When Rb4ZnCdPbSn in Cm is calculated with PET-MAD-S 1.6 (machine-learned potential), the bulk modulus B0 is 12 GPa.
When Ba2ScPt4Ga3 in P-4m2 is calculated with r2SCAN meta-GGA, the single-crystal elastic constant C11 is 117 GPa, the single-crystal elastic constant C12 is 56.1 GPa, the single-crystal elastic constant C13 is 74.3 GPa, the single-crystal elastic constant C33 is 107 GPa, the single-crystal elastic constant C44 is 32.2 GPa and the single-crystal elastic constant C66 is 5.7 GPa.
When Na2SmBiS4 in P2/m is calculated with r2SCAN meta-GGA, the splitting of the top two valence bands is 0.83 eV.
When a substitutional Ga impurity at the Si site neighboring a substitutional P impurity at the Si site in α-quartz silica in P3_221, trigonal is calculated with HSE06 hybrid DFT, the binding energy of the complex for EF at the VBM (energy released on pairing) is 0.37 eV, the binding energy of the complex for EF at midgap (energy released on pairing) is 1.43 eV and the binding energy of the complex for neutral pair from neutral constituents (energy released on pairing) is 6.44 eV.
When monoclinic Ag5Zn2Al4 in C2/m, monoclinic is calculated with r2SCAN meta-GGA, the ΔEf is -0.01 eV per atom.
When orthorhombic VIr5 in Cmmm, orthorhombic is calculated with r2SCAN meta-GGA, the orbital-resolved DOS at EF for V 3d (eV⁻¹ per V atom) is 0.43 and the orbital-resolved DOS at EF for Ir 5d (eV⁻¹ per Ir atom) is 0.55.
We ran r2SCAN+U+rVV10 on C5H6N2NiO6 in P-1 and found that its Nv at 300 K is 2.2e+20 per cm³, its splitting between the top valence band and the next same-spin band is 0.00 eV and its magnitude of the VBM offset between spin channels is 0.38 eV.
When monoclinic Y3Cu2Si4 in C2/m, monoclinic is calculated with r2SCAN meta-GGA, the CIELAB lightness L* is 74, the a* is -2, the CIELAB b* is 7 and the chroma C* is 7.
When monoclinic Cs4Cu3F10 in C2, monoclinic is calculated with r2SCAN meta-GGA, the single-crystal elastic constant C44 is 13.2 GPa, the single-crystal elastic constant C55 is 18.1 GPa, the single-crystal elastic constant C66 is 12.1 GPa, the single-crystal elastic constant C15 is 0.6 GPa, the single-crystal elastic constant C25 is 2.5 GPa and the single-crystal elastic constant C35 is 7.5 GPa.
When the Te vacancy in tetragonal AgAl3As2Te2 in P-4m2, tetragonal is calculated with HSE06 hybrid DFT, the acceptor ionization energy (0/-) is 0.78 eV, the charge-state transition level (0/-) under the CBM is 0.76 eV, the charge-state transition level (-/2-) referenced to the VBM is 1.33 eV and the charge-state transition level (-/2-) under the CBM is 0.20 eV.
When tetragonal Au5InSi in P4/mmm, tetragonal is calculated with r2SCAN meta-GGA, the bare intraband plasma frequency ħω_p is 7.61 eV, the lowest principal unscreened plasma frequency is 7.21 eV, the localized surface plasmon resonance quality factor −ε1/ε2 at 633 nm is 1.1, the percentage of solar radiation absorbed by an opaque slab is 24 %, the fraction of daylight transmitted by a 10-nm-thick film is 28 % and the width of the hyperbolic frequency range is 0.00 eV.
When Pa-3 CuS2(100) on C2/c Ba2ZnO3(001) is calculated with r2SCAN+rVV10, the minimum atom–atom distance between film and substrate is 1.63 Å and the interface dipole is 2.78 eV.